Computed values

Zr3Pt12Al [P4/mmm]; r²SCAN; ΔE<sub>hull</sub>: 1 meV per atom; E<sub>coh</sub>: 6.58 eV atom⁻¹; total density of states (TDOS) at E<sub>F</sub>: 0.27 per eV per atom; unenhanced Sommerfeld coefficient γ: 10.4 mJ/(mol K²); ρ<sub>calc</sub>: 17.26 g cm⁻³; heat of formation with spin-orbit effects included: -0.993 eV atom⁻¹
Rh<sub>2</sub>Al<sub>2</sub>Ge [C2/m, no. 12]; PBEsol+DMFT; electronic specific heat coefficient C<sub>el</sub>/T: 4.710 mJ/(mol K²)
Tm<sub>2</sub>Re<sub>3</sub>Si<sub>5</sub> [P4/mnc, no. 128]; r²SCAN (remark: 4f levels left out); ΔE<sub>hull</sub>: 0.0 meV per atom; total density of states (TDOS) at E<sub>F</sub>: 0.36 per eV per atom; unenhanced Sommerfeld coefficient γ: 8.6 mJ/(mol K²); ρ<sub>calc</sub>: 10.62 g cm⁻³; heat of formation with spin-orbit effects included: -0.613 eV atom⁻¹
MnFe<sub>3</sub>Al<sub>2</sub> [Cmmm, no. 65]; PBEsol+DMFT; electronic specific heat coefficient C<sub>el</sub>/T: 74.40 mJ/(mol K²)
LiCa2NiN2 [Pmmm]; a learned potential, harmonic, on a structure that the potential relaxed and DFT didn't; upper-to-lower edge frequency ratio of the lowest phonon band gap (machine-learning potential, 1 if no gap): 1.03; zero-point energy from a machine-learned potential: 61.3 meV per atom; harmonic lattice entropy at 298 K from ML force field phonons: 123.0 J/(mol K)
a-AlSiHfO<sub>x</sub>N<sub>y</sub> (Al:Si:Hf = 42:36:22, O:N = 79:21); r²SCAN+rVV10 (remark: a learned potential made the glass); S<sub>vib</sub> at room temperature: 1.76 k_B per atom; phonon zero-point energy: 91.8 meV per atom
Sr6Pt2N [P21/c]; r²SCAN; ΔE<sub>hull</sub>: 31 meV per atom; E<sub>coh</sub>: 3.66 eV atom⁻¹; total density of states (TDOS) at E<sub>F</sub>: 0.48 per eV per atom; unenhanced Sommerfeld coefficient γ: 10.17 mJ/(mol K²); ρ<sub>calc</sub>: 5.46 g cm⁻³; heat of formation with spin-orbit effects included: -0.644 eV atom⁻¹
Nb<sub>3</sub>Ru [Fm-3m, no. 225]; r²SCAN; lowest zone-centre optic mode frequency (negative when imaginary): 196.0 cm^-1; mean coefficient of linear thermal expansion at room temperature: 6.241 ppm/K; thermodynamic Grüneisen parameter γ<sub>th</sub> at room temperature: 1.717; C<sub>p</sub> at room temperature: 95.80 J/(mol K); entropy (298.15 K): 120.32 J/(mol K)
WC-type RuB; PBEsol+DMFT; electronic specific heat coefficient C<sub>el</sub>/T: 1.378 mJ/(mol K²)
CaMn<sub>4</sub>Ge<sub>6</sub> [I-42m, no. 121]; PBEsol+DMFT; electronic specific heat coefficient C<sub>el</sub>/T: 114.8 mJ/(mol K²)
a-Hf<sub>0.6</sub>Zr<sub>0.28</sub>Si<sub>0.12</sub>O<sub>2</sub>; r²SCAN+rVV10 (remark: a learned potential made the glass); S<sub>vib</sub> at room temperature: 2.29 k_B per atom; phonon zero-point energy: 72.2 meV per atom
NaNbON [Pbcm, no. 57]; r²SCAN; ΔE<sub>hull</sub>: 92 meV per atom; E<sub>coh</sub>: 5.50 eV atom⁻¹; total density of states (TDOS) at E<sub>F</sub>: 0.33 per eV per atom; unenhanced Sommerfeld coefficient γ: 3.12 mJ/(mol K²); ρ<sub>calc</sub>: 4.45 g cm⁻³